Computed values

We ran HSE06 on Pt5NiGe4 (space group Amm2) and found that its DOS within ~0.2 eV of EF is 0.317 states/eV per atom.